[r²SCAN] RbSrSiO₄H (#4): energy above the convex hull = 24 meV atom⁻¹, E_coh per atom = 5.18 eV/atom, ρ_calc = 3.83 g/cm³
[r²SCAN+rVV10] ordered Hf₀.₇₅Zr₀.₂₅S₂ (#166): shear modulus G = 34 GPa, elastic modulus = 82 GPa
[r²SCAN] AlGa₂IrSc₃Ge₂ (#38): color coordinate L* = 75, redness (a*) = 1, b* value = -2, chroma C* = 2
[PET-MAD-S 1.6 (machine-learned potential)] GaAuAg₂F₆ (#12): formation enthalpy = -1.81 eV/atom
[r²SCAN with HSE06 band edges] Pb₄O₈BP (#14), carbon replacing oxygen (C_O), site 4e at 0.21 0.72 0.16: (+4/+3) transition level above the valence band = 1.66 eV, (+4/+3) transition level below the conduction band = 2.25 eV, (−1/−2) double acceptor level above the valence band = 2.14 eV, (−1/−2) double acceptor level below the conduction band = 1.77 eV
[r²SCAN with HSE06 band edges] Al₂BiS₄ (#126), nitrogen replacing sulfur (N_S) (remark: further charges may be stable): (+1/−1) transition level above the valence band = 0.80 eV, (+1/−1) transition level below the conduction band = 2.57 eV
[r²SCAN+rVV10] C₁₂H₁₅IO₆ (#4): formation enthalpy = -0.36 eV/atom
[r²SCAN] VMnMg₂N₄ (#31): computed energy band gap = 0.00 eV
[r²SCAN with HSE06 band edges] hexagonal perovskite barium nickelate, chlorine replacing oxygen (Cl_O) (remark: further charges may be stable): free-to-bound emission linewidth at 300 K (hole capture in charge state 0) = 0.49 eV
[HSE] Cr₄Cu₃CeO₁₂ (#204): computed Eg (direct) = 0.71 eV
[GGA-PBEsol] Ni₅S (#12): mean atomic volume = 10.5 Å^3/atom
[GGA-PBEsol] CaLaCd (I4mm): mean atomic volume = 31.3 Å^3/atom
[r²SCAN] monazite neodymium phosphate: Nd 5d orbital occupancy per atom = 1.1, Nd 5d-band center vs. VBM (occupied states) = -3.23 eV, P 3p orbital occupancy per atom = 1.0, P 3p-band center vs. VBM (occupied states) = -4.90 eV, O 2p orbital occupancy per atom = 5.0, O 2p-band center vs. VBM (occupied states) = -2.54 eV
[HSE] Ba₄SiAs₄ (#218): computed energy band gap = 1.60 eV
[r²SCAN] Ti2CoRuPt2Al2 (C222): density of electronic states g(E) within roughly 0.4 eV on either side of the Fermi level = 0.409 states/eV per atom, spin polarization ratio near the Fermi energy = 7.66 %, maximum phonon frequency at Γ (simulation cell) = 363.6 1/cm, largest local magnetic moment (spin contribution) = 1.651 Bohr magnetons
[the study of doping limits (r²SCAN+rVV10, against HSE06's band edges)] stannite-type CdCu₂SiTe₄: n-type doping limit (E_CBM − EF) = 0.77 eV, p-type Fermi-level pinning energy above the valence-band maximum = -0.09 eV
[r²SCAN+rVV10] amorphous Si16Se73Te11 (remark: a learned potential made the glass; its conductivities tend to be high): minimum thermal conductivity at 300 K (Cahill-Pohl model) = 0.25 W/m-K, Cahill-Pohl minimum thermal conductivity at high temperature = 0.25 W/m-K, longitudinal wave velocity = 2.16 km s⁻¹, S-wave velocity = 1.15 km s⁻¹
[r²SCAN+rVV10 with HSE06 band edges] ZrMo2O8 (C2/m), Co on Zr's site (remark: further charges may be stable): (−1/−2) double acceptor level above the valence band = 2.53 eV, (−1/−2) double acceptor level below the conduction band = 1.75 eV
[r²SCAN] δ-zirconium dihydride (#225), (110)-oriented surface: electron work function = 3.32 eV
[r²SCAN with HSE06 band edges] Sr₂MgMoO₆ (strontium magnesium molybdate) (#87), oxygen vacancy (V_O), site 4e at 0 0 0.26, in the growth that favours it most (remark: further charges may be stable): defect formation energy ΔHD,q (q = +2, EF = EV) = -5.05 eV, defect formation energy ΔHD,q (q = +1, EF = EV) = -2.44 eV
[r²SCAN] Pd₂Ca₂As (#71): wavelength at the reflectance minimum = 400 nm, dip reflectance = 37 %
[HSE06 + spin-orbit coupling] Na2UW2O10 (P-1), electrons (remark: The electrons are so heavy that they may hop rather than move in bands, which the calculation assumes): maximum PF/τ at 300 K = 6.9 ×10¹⁰ W/(m K² s), maximum PF/τ at 600 K = 5.1 ×10¹⁰ W/(m K² s), maximum PF/τ at 900 K = 4.1 ×10¹⁰ W/(m K² s)
[r²SCAN] Al₂IrSr₂ (#166): μ_0M_s = 0.038 T, spin polarization ratio at the Fermi level = 31 %
[r²SCAN with HSE06 band edges] Er2Ge2O7 (P41212), Ge on Er's site, in the growth that favours it most (remark: further charges may be stable): E_form (EF at midgap) = 1.50 eV
[r²SCAN+rVV10 with HSE06 band edges] cubic AlAs(110)/orthorhombic antiperovskite Sr₃SiO(001) junction, lattice match 2: valence-band offset (film minus the substrate) = -1.44 eV, conduction-band offset (film minus the substrate) = -0.140 eV
[r²SCAN] CaYSc2 (P4mm): μ_0M_s = 0.001 T, spin polarization ratio at the Fermi level = -4 %
[r²SCAN] BaSbF₇ (#14): formation enthalpy = -3.07 eV/atom
[HSE] Rb3Pa2PuO9 (P-3m1): computed energy band gap = 2.86 eV
[r²SCAN] BaSCNCl (#11), at 300 K: median mean free path (MFP) of heat-conducting phonons = 15 nm, median group velocity of heat-carrying phonons = 2.0 km s⁻¹, median τph (heat carriers) = 6.7 ps
[r²SCAN] IrMnCaGe₂ (#119): closest Ir–Ge contact distance = 2.49 Å, closest Mn–Ge contact distance = 2.49 Å, closest Ca–Ge contact distance = 3.14 Å
[r²SCAN] HfZr2Al (P4/mmm): Hf 5d partial density of states at the Fermi level per eV per Hf atom = 0.76, Zr 4d partial density of states at the Fermi level per eV per Zr atom = 1.13, Al 3p partial density of states at the Fermi level per eV per Al atom = 0.38
[r²SCAN] CrFeNi2 (P4/mmm): shear modulus G = 94.3 GPa, elastic modulus = 240 GPa, Poisson ratio = 0.27, ρ_calc = 8.19 g/cm³, bulk modulus −V(∂P/∂V) = 175 GPa, A^U = 1.2